Computed values

crystal	symmetry	functional	remark	result
h-MgO	-	r2SCAN meta-GGA	-	volume of the unit cell 44.00 Å³; number of atoms in the cell 4; volume per atom 11.00 Å³
PbNb6O16	Amm2	r2SCANh	-	volume of the unit cell (Z = 2) 592.8 Å³
SrMg2As2O8	R-3	r2SCAN meta-GGA	-	volume of the unit cell (hexagonal axes, 39 atoms) 472.6 Å³
YLuTi2O6	P-3m1	r2SCAN meta-GGA	-	volume of the unit cell 125.4 Å³; number of formula units Z 1
Hg2SiGe2	Cm	DFT (PBEsol)	-	volume of the unit cell 468.7 Å³; number of formula units Z 4; volume per atom 23.43 Å³
FeAl	Pm-3m	MS-B86bl	-	volume of the unit cell (2 atoms) 23.40 Å³; volume per atom 11.70 Å³
Lu6Ni16Ge7	Fm-3m	r2SCAN meta-GGA	-	volume of the unit cell (Z = 4) 1615 Å³; volume per atom 13.92 Å³
K	Im-3m	DFT (PBE)	-	volume of the unit cell (2 atoms) 147.1 Å³
Ag3PS4	I-42m	HSE06 hybrid DFT	-	volume of the unit cell 353.1 Å³; number of atoms in the cell 16; volume per atom 22.07 Å³
In3AsO7	C222_1	r2SCAN meta-GGA	-	volume of the unit cell (Z = 4) 499.8 Å³
TaAu2	P6/mmm	rMS-RPBEl	-	volume of the unit cell 50.60 Å³; number of atoms in the cell 3; volume per atom 16.87 Å³
PbF2	P212121	DFT (PBEsol)	-	volume of the unit cell 212.5 Å³; number of atoms in the cell 12
InGaAl3Sb5	R3m	HSE06 hybrid DFT	-	volume of the unit cell (hexagonal axes, 30 atoms) 910.6 Å³; volume per atom 30.35 Å³
W7Rh2Sn	P4/mmm	DFT (PBE)	-	volume of the unit cell (10 atoms) 163.7 Å³
Ta	Im-3m	DFT-LDA	-	volume of the unit cell (2 atoms) 34.41 Å³; volume per atom 17.21 Å³
FeCoSi4	R-3m	DFT (PBE)	-	volume of the unit cell (hexagonal axes, Z = 3) 232.7 Å³
marcasite FeS2	Pnnm	DFT (PBEsol)	-	volume of the unit cell (Z = 2) 78.07 Å³
YFe2GeSi	I4mm	HSE06 hybrid DFT	doubtful: the run may have ended in a false, metastable or unconverged electronic or spin state	volume of the unit cell (Z = 2) 156.9 Å³
La2ZrTiO4N2	P2_1	r2SCAN meta-GGA	-	volume of the unit cell 267.0 Å³; number of formula units Z 2
Rb2TaF2Br4	C2/m	PET-MAD-S 1.6 (machine-learned potential)	-	volume of the unit cell 545.7 Å³; number of formula units Z 2
W2Se3S	P6_3/mmc	r2SCAN+rVV10	-	volume of the unit cell 481.4 Å³; number of atoms in the cell 24
Sc2InC	R-3m	HISS	-	volume of the unit cell (hexagonal axes, Z = 3) 221.6 Å³; volume per atom 18.46 Å³
Ag2CuNTe4	P-42c	r2SCAN meta-GGA	-	volume of the unit cell 406.5 Å³; number of atoms in the cell 16
Mn3Al4Si3	P4/nmm	r2SCAN meta-GGA	-	volume of the unit cell 248.8 Å³; number of formula units Z 2
Sb3B5N8	P3m1	DFT-LDA	-	volume of the unit cell (16 atoms) 179.9 Å³; volume per atom 11.25 Å³
K3TaSb2O9	P-3m1	MACE-MPA-0+D3(BJ) (machine-learned potential)	-	volume of the unit cell (15 atoms) 192.0 Å³
Ga2GeO5	P-1	r2SCAN+rVV10	-	volume of the unit cell (32 atoms) 334.4 Å³; volume per atom 10.45 Å³
scheelite-type SrMoO4	I4_1/a	r2SCAN+rVV10	-	volume of the unit cell 344.9 Å³; number of formula units Z 4
Ti3AuN	Pm-3m	PET-OMat-S (machine-learned potential)	-	volume of the unit cell (5 atoms) 70.84 Å³
bowieite (Rh2S3)	-	r2SCAN meta-GGA	-	volume of the unit cell 315.0 Å³; number of atoms in the cell 20
KPbIClBr	Pmmm	DFT-LDA	-	volume of the unit cell (5 atoms) 197.0 Å³
NaRhSe2	P-3m1	DFT (PBEsol)	-	volume of the unit cell 80.61 Å³; number of formula units Z 1